Simulation summary

Compound & Space group & Theory & Result \\
\hline
Na$_{5}$Pr$_{4}$Ge$_{4}$O$_{16}$F & I$\bar{4}$ & r²SCAN & root-mean-square displacement of sodium along the c axis at 298 K 0.168 angstrom; root mean square atomic displacement (Na, ⊥ c, 298 K) 0.125 angstrom; root-mean-square displacement of praseodymium along the c axis at 298 K 0.078 angstrom; root mean square atomic displacement (Pr, ⊥ c, 298 K) 0.072 angstrom; root-mean-square displacement of germanium along the c axis at 298 K 0.068 angstrom; root mean square atomic displacement (Ge, ⊥ c, 298 K) 0.077 angstrom \\
K$_{2}$CuCl$_{3}$ & Pnma & r2SCAN+rVV10 & rms displacement of Cl along the a axis at 298 K 0.135 angstrom; RMS atomic displacement (Cl, b axis, 298 K) 0.143 angstrom; root-mean-square displacement of chlorine along the c axis at 298 K 0.136 angstrom \\
Co2O3 & Pbca & r2SCAN+U & rms displacement of Co along the a axis at 298 K 0.043 angstrom; RMS atomic displacement (Co, b axis, 298 K) 0.044 angstrom; root-mean-square displacement of cobalt along the c axis at 298 K 0.044 angstrom; rms displacement of O along the a axis at 298 K 0.054 angstrom; RMS atomic displacement (O, b axis, 298 K) 0.055 angstrom; root-mean-square displacement of oxygen along the c axis at 298 K 0.055 angstrom \\
Mg$_{2}$P$_{2}$Se$_{6}$ & R$\bar{3}$ & r2SCAN+rVV10 & root-mean-square displacement of magnesium along the c axis at 298 K 0.162 angstrom; root mean square atomic displacement (Mg, ⊥ c, 298 K) 0.108 angstrom; root-mean-square displacement of phosphorus along the c axis at 298 K 0.126 angstrom; root mean square atomic displacement (P, ⊥ c, 298 K) 0.088 angstrom; root-mean-square displacement of selenium along the c axis at 298 K 0.136 angstrom; root mean square atomic displacement (Se, ⊥ c, 298 K) 0.104 angstrom \\
zuktamrurite (FeP$_{2}$) & - & r²SCAN & rms displacement of Fe along the a axis at 298 K 0.048 angstrom; RMS atomic displacement (Fe, b axis, 298 K) 0.048 angstrom; root-mean-square displacement of iron along the c axis at 298 K 0.046 angstrom; rms displacement of P along the a axis at 298 K 0.052 angstrom; RMS atomic displacement (P, b axis, 298 K) 0.055 angstrom; root-mean-square displacement of phosphorus along the c axis at 298 K 0.061 angstrom \\
La$_{2}$Cu$_{2}$O$_{5}$ & C2/m & r²SCAN & rms displacement of La along the a axis at 298 K 0.072 angstrom; RMS atomic displacement (La, b axis, 298 K) 0.067 angstrom; root-mean-square displacement of lanthanum along the c axis at 298 K 0.077 angstrom; rms displacement of Cu along the a axis at 298 K 0.071 angstrom; RMS atomic displacement (Cu, b axis, 298 K) 0.069 angstrom; root-mean-square displacement of copper along the c axis at 298 K 0.072 angstrom \\
LiSrN & P4$_{2}$/mmc & r²SCAN & root-mean-square displacement of lithium along the c axis at 298 K 0.139 angstrom; root mean square atomic displacement (Li, ⊥ c, 298 K) 0.110 angstrom; root-mean-square displacement of strontium along the c axis at 298 K 0.083 angstrom; root mean square atomic displacement (Sr, ⊥ c, 298 K) 0.094 angstrom; root-mean-square displacement of nitrogen along the c axis at 298 K 0.107 angstrom; root mean square atomic displacement (N, ⊥ c, 298 K) 0.098 angstrom \\
ThTa$_{2}$O$_{7}$ & C2/m & r²SCAN & rms displacement of O along the a axis at 298 K 0.082 angstrom; RMS atomic displacement (O, b axis, 298 K) 0.109 angstrom; root-mean-square displacement of oxygen along the c axis at 298 K 0.086 angstrom \\
MgTiW(PO4)3 & Cc & r2SCAN+U & rms displacement of O along the a axis at 298 K 0.099 angstrom; RMS atomic displacement (O, b axis, 298 K) 0.099 angstrom; root-mean-square displacement of oxygen along the c axis at 298 K 0.100 angstrom \\
ordered Na$_{0.5}$Li$_{0.5}$NbSe$_{2}$ & P$\bar{3}$m1 & r²SCAN & root-mean-square displacement of selenium along the c axis at 298 K 0.072 angstrom; root mean square atomic displacement (Se, ⊥ c, 298 K) 0.077 angstrom \\
Sr$_{3}$AcMn$_{2}$O$_{8}$ & Amm2 & r2SCAN+U & rms displacement of Sr along the a axis at 298 K 0.082 angstrom; RMS atomic displacement (Sr, b axis, 298 K) 0.082 angstrom; root-mean-square displacement of strontium along the c axis at 298 K 0.066 angstrom; rms displacement of Mn along the a axis at 298 K 0.061 angstrom; RMS atomic displacement (Mn, b axis, 298 K) 0.061 angstrom; root-mean-square displacement of manganese along the c axis at 298 K 0.062 angstrom \\
NaErCl4 & P2/c & r2SCAN+rVV10 & rms displacement of Cl along the a axis at 298 K 0.172 angstrom; RMS atomic displacement (Cl, b axis, 298 K) 0.166 angstrom; root-mean-square displacement of chlorine along the c axis at 298 K 0.158 angstrom \\